Computed values

At the PET-OMat-S (machine-learned potential) level, BaY in No. 164 shows a volume of the unit cell (Z = 2) of 173.4 Å³.
At the PBE level, Mg3SSe2 in No. 119 shows a volume of the unit cell of 306.6 Å³ and a number of atoms in the cell of 12.
According to r2SCAN, BaBiCuF7 in No. 33 has a volume of the unit cell (Z = 4) of 571.6 Å³.
At the r2SCAN+SOC level, Cd2LaPt in Cmcm shows a volume of the unit cell of 372.6 Å³, a number of formula units Z of 4 and a volume per atom of 23.29 Å³.